Calculated properties

Compound, Symmetry, Functional, Unit cell volume (hexagonal axes) [Å³], Number of formula units Z
ScIr2Ga4, R-3m, r2SCAN, 336.5, 3